Simulation summary

a-Se40Sb25As23Ge12 was studied in r2SCAN+rVV10 (remark: a learned potential made the glass; this method failed its lab check; its conductivities tend to be low), where its Allen-Feldman thermal conductivity (100 K) equals 0.137 W/(m K), its Allen-Feldman thermal conductivity (150 K) equals 0.145 W/(m K), its Allen-Feldman thermal conductivity (200 K) equals 0.148 W/(m K), its Allen-Feldman thermal conductivity (250 K) equals 0.149 W/(m K), its Allen-Feldman thermal conductivity (400 K) equals 0.151 W/(m K) and its Allen-Feldman thermal conductivity (500 K) equals 0.152 W/(m K). a-Ge44Te30Sb20Se6 was studied in r2SCAN+rVV10 (remark: a learned potential made the glass; this method failed its lab check; its conductivities tend to be low), where its Allen-Feldman thermal conductivity (600 K) equals 0.175 W/(m K). a-SiO2–Al2O3–HfO2 (45.5 mol% SiO2, 19.8 mol% Al2O3, 34.7 mol% HfO2) was studied in r2SCAN+rVV10 (remark: a learned potential made the glass; this method failed its lab check; its conductivities tend to be low), where its Allen-Feldman thermal conductivity (100 K) equals 0.358 W/(m K), its Allen-Feldman thermal conductivity (150 K) equals 0.514 W/(m K), its Allen-Feldman thermal conductivity (200 K) equals 0.630 W/(m K), its Allen-Feldman thermal conductivity (250 K) equals 0.716 W/(m K), its Allen-Feldman thermal conductivity (400 K) equals 0.868 W/(m K) and its Allen-Feldman thermal conductivity (500 K) equals 0.920 W/(m K). Within r2SCAN+rVV10, amorphous Sb18Ge5S58Te19 (remark: a learned potential made the glass; this method failed its lab check; its conductivities tend to be low) is found to have a Allen-Feldman thermal conductivity (100 K) of 0.142 W/(m K), a Allen-Feldman thermal conductivity (150 K) of 0.153 W/(m K), a Allen-Feldman thermal conductivity (200 K) of 0.158 W/(m K), a Allen-Feldman thermal conductivity (250 K) of 0.160 W/(m K), a Allen-Feldman thermal conductivity (400 K) of 0.164 W/(m K) and a Allen-Feldman thermal conductivity (500 K) of 0.164 W/(m K). a-Se68Ge16Sb16 was studied in r2SCAN+rVV10 (remark: a learned potential made the glass; this method failed its lab check; its conductivities tend to be low), where its Allen-Feldman thermal conductivity (600 K) equals 0.138 W/(m K). Within r2SCAN+rVV10, amorphous Ta58Ge25Zn9Al8 oxide (remark: a learned potential made the glass; this method failed its lab check; its conductivities tend to be low) is found to have a Allen-Feldman thermal conductivity (600 K) of 0.769 W/(m K). a-HfO2–SiO2–Al2O3 (57.8 mol% HfO2, 35.3 mol% SiO2, 7 mol% Al2O3) was studied in r2SCAN+rVV10 (remark: a learned potential made the glass; this method failed its lab check; its conductivities tend to be low), where its Allen-Feldman thermal conductivity (600 K) equals 0.757 W/(m K). Within r2SCAN+rVV10, a-Ge35Se35As30 (remark: a learned potential made the glass; this method failed its lab check; its conductivities tend to be low) is found to have a Allen-Feldman thermal conductivity (600 K) of 0.188 W/(m K). Within r2SCAN+rVV10, a-TiO2–BaO (51 mol% TiO2, 49 mol% BaO) (remark: a learned potential made the glass; this method failed its lab check; its conductivities tend to be low) is found to have a Allen-Feldman thermal conductivity (100 K) of 0.323 W/(m K), a Allen-Feldman thermal conductivity (150 K) of 0.409 W/(m K), a Allen-Feldman thermal conductivity (200 K) of 0.469 W/(m K), a Allen-Feldman thermal conductivity (250 K) of 0.512 W/(m K), a Allen-Feldman thermal conductivity (400 K) of 0.584 W/(m K) and a Allen-Feldman thermal conductivity (500 K) of 0.607 W/(m K). a-SnO2-In2O3 (molar ratio 83:17) was studied in r2SCAN+rVV10 (remark: a learned potential made the glass; this method failed its lab check; its conductivities tend to be low), where its Allen-Feldman thermal conductivity (600 K) equals 0.950 W/(m K). Within r2SCAN+rVV10, a-SiO2–Y2O3–B2O3 (71 mol% SiO2, 25.8 mol% Y2O3, 3.2 mol% B2O3) (remark: a learned potential made the glass; this method failed its lab check; its conductivities tend to be low) is found to have a Allen-Feldman thermal conductivity (600 K) of 0.830 W/(m K). a-Ga2O3–SnO2–ZnO (29.9 mol% Ga2O3, 57.1 mol% SnO2, 13 mol% ZnO) was studied in r2SCAN+rVV10 (remark: a learned potential made the glass; this method failed its lab check; its conductivities tend to be low), where its Allen-Feldman thermal conductivity (100 K) equals 0.461 W/(m K), its Allen-Feldman thermal conductivity (150 K) equals 0.625 W/(m K), its Allen-Feldman thermal conductivity (200 K) equals 0.739 W/(m K), its Allen-Feldman thermal conductivity (250 K) equals 0.818 W/(m K), its Allen-Feldman thermal conductivity (400 K) equals 0.943 W/(m K) and its Allen-Feldman thermal conductivity (500 K) equals 0.981 W/(m K). a-HfO2-ZrO2 (34 mol% ZrO2, balance HfO2) was studied in r2SCAN+rVV10 (remark: a learned potential made the glass; this method failed its lab check; its conductivities tend to be low), where its Allen-Feldman thermal conductivity (600 K) equals 1.03 W/(m K). a-S49Ge46Te5 was studied in r2SCAN+rVV10 (remark: a learned potential made the glass; this method failed its lab check; its conductivities tend to be low), where its Allen-Feldman thermal conductivity (600 K) equals 0.235 W/(m K). amorphous H40Si37B18C5 at 1.777 g/cm³ was studied in r2SCAN+rVV10 (remark: a learned potential made the glass; the alloy has partly unmixed; this method failed its lab check; its conductivities tend to be low), where its Allen-Feldman thermal conductivity (600 K) equals 0.476 W/(m K).